Calculated properties

[r²SCAN+SOC] YMnNiSi2 [I-4m2]: Ni orbital moment for magnetization along the c axis = 0.022 μB, Ni orbital moment for magnetization along the a axis = 0.027 μB